DFT results

## Au3 Cu3 Pt2 (space group #10), P2/m ordered phase, 67% dissimilar pairs
TM results
remark: doubtful: it includes the strain energy of another functional's geometry
enthalpy of formation: -0.06 eV atom⁻¹

## Bi1 Se1 Sn1 (space group #156), ultrathin sheet, 1-layer-thick film
LDA results
remark: doubtful: it includes the strain energy of another functional's geometry
enthalpy of formation: -0.09 eV atom⁻¹

## Ni1 Sn1 Zn1 (space group #129)
r2SCAN results
enthalpy of formation: -0.13 eV atom⁻¹

## rock-salt calcium monoselenide (space group #225)
rev-vdW-DF2 results
enthalpy of formation: -2.11 eV atom⁻¹
lab value: formation enthalpy = -88 kcal/mol (298 K)

## Cu1 Se3 Ti1 Tl1 (space group #11)
HSE06 results
enthalpy of formation: -0.86 eV atom⁻¹

## Mg2 S3 Te1 Zn2 (space group #160)
SevenNet-l3i5 (machine-learned potential) results
enthalpy of formation: -0.91 eV atom⁻¹

## zirconium(III) nitride (space group #166)
r2SCAN results
enthalpy of formation: -1.92 eV atom⁻¹
lab value: ZrN (fcc metal lattice, Fm-3m): formation enthalpy = -365.3 kJ/mol (298 K)

## Br8 K1 Sn2 V1 (space group #2)
r2SCAN+U+rVV10 results
enthalpy of formation: -1.07 eV atom⁻¹

## O6 Sr2 Ti1 Zr1 (space group #87)
r2SCAN results
enthalpy of formation: -3.51 eV atom⁻¹

## Cs2 La1 N4 Re1 (space group #82)
LAK results
remark: doubtful: it includes the strain energy of another functional's geometry
enthalpy of formation: -0.83 eV atom⁻¹

## Mg4 Sc1 Zr1 (space group #47)
r2SCAN results
enthalpy of formation: 0.04 eV atom⁻¹

## L10 MnIr (space group P4/mmm)
r2SCAN results
enthalpy of formation: -0.47 eV atom⁻¹

## C2H4O6P2Sn2 (space group P21/c)
r2SCAN+rVV10 results
enthalpy of formation: -1.32 eV atom⁻¹

## Au1 Ba1 (space group #62)
PBEsol results
enthalpy of formation: -0.68 eV atom⁻¹

## K2Ca2IBr5 (space group P1)
HSE06 results
enthalpy of formation: -2.09 eV atom⁻¹

## Ag1 Cu1 In2 Se4 (space group #121)
r2SCAN+rVV10 results
enthalpy of formation: -0.51 eV atom⁻¹